DFT results

r2SCAN with HSE06 band edges predicts that V_Bi in orthorhombic SBT (SrBi2Ta2O9) (Aea2) (remark: By its imaginary polar vibration the perfect crystal would distort at 0 K, and these numbers are for the undistorted form) has a zero-phonon line (ZPL) for hole capture at q = 0 of 1.93 eV and a classical activation barrier to radiationless hole capture at a centre of charge 0 of 0.11 eV. r2SCAN with HSE06 band edges predicts that V_Bi in monoclinic Bi14 Mo5 O36 (C2) (4c (0.24, 0.0, 0.81)) (remark: further charges may be stable) has a 0–0 transition energy for electron capture starting from charge state +1 of 2.03 eV, a Franck–Condon relaxation energy on electron trapping by the +1 charge state of 1.34 eV, an average phonon energy for electron capture in charge state +1 of 78 meV and a classical CC-diagram barrier to nonradiative electron trapping by a defect of charge +1 of 0.09 eV. r2SCAN with HSE06 band edges predicts that Si_V in brannerite-type zinc metavanadate (remark: further charges may be stable) has a 0–0 transition energy for electron capture starting from charge state 0 of 2.54 eV, a Franck–Condon relaxation energy on electron trapping by the 0 charge state of 0.97 eV, an average phonon energy for electron capture in charge state 0 of 64 meV, a lower bound on the HR factor for electron capture at charge 0 of 15.3, a classical CC-diagram barrier to nonradiative electron trapping by a defect of charge 0 of 0.63 eV and an emission maximum assuming radiative electron capture by a center of charge 0 of 1.57 eV. r2SCAN with HSE06 band edges gives C_O in t-hafnium dioxide (remark: further charges may be stable) a zero-phonon line (ZPL) for hole capture at q = +3 of 3.33 eV, a Franck–Condon relaxation energy on hole trapping by the +3 charge state of 1.37 eV, a ⟨ħω⟩ (h⁺ capture, initial q = +3) of 88 meV, a lower bound on the electron–phonon coupling strength (Huang–Rhys S) for hole capture at defect charge +3 of 15.6, a classical activation barrier to radiationless hole capture at a centre of charge +3 of 0.70 eV and an emission peak energy for radiative hole capture in charge state +3 of 1.96 eV.